Computed values

According to r2SCAN+rVV10, amorphous Si62Al27Ca11 oxynitride with 37% N (remark: a learned potential made the glass; this method failed its lab check; its conductivities tend to be low) has an AF thermal conductivity at 600 K of 1.37 W/m·K.